r2SCAN predicts that intermetallic ScZrNiCu in F-43m has an imaginary part of the interband dielectric function at 3 eV of 9.2 and an imaginary part of the interband dielectric function at 5 eV of 8.4. r2SCAN predicts that ScMnAsO in P4/nmm has a distance between the nearest scandium and oxygen atoms of 2.12 Å and a distance between the nearest manganese and arsenic atoms of 2.49 Å. r2SCAN gives CrNiB3 in Cmcm an E_f of -0.31 eV per atom. r2SCAN gives intermetallic Ca2CuGa3 in Cm an imaginary part of the interband dielectric function at 3 eV of 12 and an imaginary part of the interband dielectric function at 5 eV of 5.3. r²SCAN+rVV10 shifted to the HSE06 gap predicts that ilmenite-type TlSbO3 has a n(0) of 2.07, an electronic part of the relative permittivity (ε_el) of 4.28, a refractive index n (λ = 589 nm) of 2.15, a double refraction at long wavelengths of 0.039, a double refraction for 589 nm light of 0.045 and an Abbe number (ν_d) of 16. HSE06 with spin–orbit coupling predicts that electrons in the conduction band of zinc aluminum selenide Zn3Al2Se6 in R3 has a (PF/τ)_max (900 K, abs(S) ≥ 100 μV/K) of 9.0 ×10¹⁰ W/(m K² s). r2SCAN predicts that the (10-10) surface of barium calcium bismuth oxide Ba3CaBi2O9 in P-3m1 (terminated by a half-occupied layer of O, with BaBiO, 2 O and BaCaO beneath) has a perpendicular relaxation of the outermost oxygen atoms away from the slab's central plane of -0.44 Å. r2SCAN predicts that intermetallic Lu2NiSn6 in Cmmm has an electric field gradient V_zz at Lu of 1.64 ×10²¹ V/m², a η_Q(Lu) of 0.06, a Lu NQCC (absolute value) of 139 MHz, a Lu NQR frequency ν_NQR (highest line) of 29.7 MHz, an electric field gradient V_zz at Ni of -2.11 ×10²¹ V/m² and a η_Q(Ni) of 0.02. PBEsol gives LiZrRhGe in F-43m a B_0 of 148 GPa. r²SCAN with HSE06 band edges predicts that a substitutional Al impurity at the Zn site in Zn2Ge2AsP3 in C2 (in the growth limit that most favours this defect) has a defect formation energy at the valence band maximum (q = +1) of -0.34 eV and a defect formation energy at the valence band maximum (q = 0) of 1.42 eV. HSE06 gives the sodium aluminum zirconium oxide NaAlZrO4 in Pnma an E_f of -3.02 eV per atom. HSE06 predicts that orthorhombic BiF3 has a calculated band gap of 6.77 eV. r2SCAN predicts that intermetallic Ta2MnFe3 in R-3m has an average Bader charge of Ta of 0.85 e, an average Bader charge of Mn of -0.25 e and an average Bader charge of Fe of -0.48 e. r²SCAN+rVV10 gives the strontium tin telluride Sr2SnTe3 in Immm an n-type DOS effective mass of 0.99 m_e, a N_c at room temperature of 2.5e+19 cm⁻³, an energy of the next conduction band above the lowest one of 1.39 eV, an effective mass of a hole (m*_h) of 0.37 m_e, a hole DOS effective mass of 2.8 m_e and a hole effective density of states (Nv) at room temperature of 1.2e+20 cm⁻³. r2SCAN predicts that intermetallic Ca8AuSn2 in C2/m has an orbital-resolved DOS at E_F for Ca 3d (eV⁻¹ per Ca atom) of 0.35, an orbital-resolved DOS at E_F for Au 5d (eV⁻¹ per Au atom) of 0.048, an orbital-resolved DOS at E_F for Sn 5s (eV⁻¹ per Sn atom) of 0.007 and an orbital-resolved DOS at E_F for Sn 5p (eV⁻¹ per Sn atom) of 0.12. r2SCAN predicts that the calcium yttrium sulfide Ca3Y5S8 in R-3m (remark: metallic, and in good metals electrons carry most of the heat) has a K/G of 1.54, a v_l of 6.31 km s⁻¹, a shear-wave speed c_s of 3.72 km s⁻¹, a Debye velocity of 4.12 km s⁻¹, a Debye temperature θ_D of 440 K and a minimum lattice thermal conductivity κ_min of 0.98 W/(m K). r2SCAN gives KCu3P3O8F6 in C2/c an energy above hull (E_hull) of 22 meV per atom, a crystal binding energy relative to isolated atoms of 4.58 eV per atom and a calculated density of 3.41 g cm⁻³. r²SCAN+rVV10 predicts that the cesium actinium protactinium telluride Cs3Ac2PaTe6 in C2/m has a distance between the nearest protactinium and tellurium atoms of 3.20 Å, a distance between the nearest actinium and tellurium atoms of 3.34 Å and a distance between the nearest cesium and tellurium atoms of 3.79 Å. r²SCAN+rVV10 gives CsY3Sb2Te2 in R-3m a mean atomic volume of 34.0 Å³ per atom. r2SCAN predicts that Ba2Y(CO3)2F3 in Pbcn has a calculated density of 4.62 g cm⁻³, an energy relative to competing phases of -13 meV per atom and a crystal binding energy relative to isolated atoms of 6.13 eV per atom. r2SCAN predicts that SrCa3IrO6 in C2 has a mean-field transition temperature T_MF of 45 K, a Weiss constant θ of -23 K, a magnon bandwidth of 32 meV, a maximum magnon velocity of 15 km s⁻¹ and a min. magnon speed of 1.1 km s⁻¹. r2SCAN gives intermetallic DyNiGa4 in Cmcm an elastic constant C44 of 44.8 GPa, an elastic constant C55 of 71.5 GPa and an elastic constant C66 of 51.7 GPa. r2SCAN gives intermetallic NbCo4Pt in F-43m (biaxially strained by +3% in the (001) plane) a density of states within about 0.2 eV of the Fermi energy of 0.937 states/eV per atom, a spin polarization ratio near the Fermi energy of -64.21 % and a maximum site-projected spin moment of 1.928 μB. r2SCAN gives the barium strontium ruthenium oxide BaSrRu2O8 in R-3 an energy separation to the next valence band of the same spin of 0.00 eV. r²SCAN+rVV10 predicts that La2ZnO4 in Pnma has a magnetization M of 0.00 Bohr magnetons per atom. GW (G0W0@r²SCAN) predicts that BaZnTe2O7 in Ama2 has a calculated E_g^dir of 4.16 eV, a quasiparticle renormalization factor Z at the VBM of 0.77, a quasiparticle residue at the bottom of the conduction band of 0.81, a calculated E_gap with SO coupling of 4.14 eV and a calculated direct gap E_g,dir with spin-orbit coupling included of 4.16 eV. PET-OMat-S (machine-learned potential) gives the titanium telluride Ti3Te4 in R-3 a mean atomic volume of 28.7 Å³ per atom. r²SCAN+rVV10 gives the calcium actinium thallium nitride CaAc2TlN in P4/mmm an ε_1 at 633 nm of 4.6 and an ε″(633 nm) of 16. r2SCAN predicts that the calcium scandium zirconium oxide Ca2ScZrO6 in P2_1/c has an elastic constant C11 of 235 GPa, an elastic constant C12 of 90.8 GPa, an elastic constant C13 of 114 GPa, an elastic constant C22 of 258 GPa, an elastic constant C23 of 116 GPa and an elastic constant C33 of 187 GPa. r²SCAN+D3(BJ) gives the vanadium selenide VSe2 in R3m a frequency of the lowest Γ-point optical mode (negative values denote imaginary frequencies) of 129.5 cm^-1. r2SCAN predicts that Pu2O3 in Ia-3 has a hole effective density of states (Nv) at room temperature of 1.7e+21 cm⁻³ and an energy separation to the next valence band of the same spin of 0.00 eV. r²SCAN+rVV10 predicts that the rubidium uranium plutonium selenide Rb2UPuSe6 in Fm-3m has an ε_1 at 633 nm of 4.2 and an ε″(633 nm) of 3.7.